First-principles data

Task: estimate the r2SCAN with HSE06 band edges result for potassium on the barium site (K_Ba) in monoclinic Ba2Sc2(B2O5)(BO3)2 in #15 (remark: further charges may be stable).
Answer: transition level above valence band (0/-1) 1.18 eV and transition level below conduction band (0/-1) 4.14 eV

Task: estimate the r2SCAN+rVV10 with HSE06 band edges result for bromine on the selenium site (Br_Se) in monoclinic SiSe2 in #14 (crystallographic site 4e, x/a = 0.28, y/b = 0.03, z/c = 0.62).
Answer: transition level above valence band (+1/-1) 1.86 eV and transition level below conduction band (+1/-1) 1.23 eV

Q: What does HSE06 give for interstitial Al in AlF3 in Cmcm?
A: The transition level above valence band (+3/+1) is 4.43 eV, the transition level below conduction band (+3/+1) is 5.82 eV, the transition level above valence band (+1/0) is 8.62 eV and the transition level below conduction band (+1/0) is 1.64 eV.

Task: estimate the HSE06 result for a calcium self-interstitial (Ca_i) in rhombohedral CaZn(CO3)2 in #148 (remark: further charges may be stable).
Answer: transition level above valence band (+1/0) 4.30 eV and transition level below conduction band (+1/0) 1.88 eV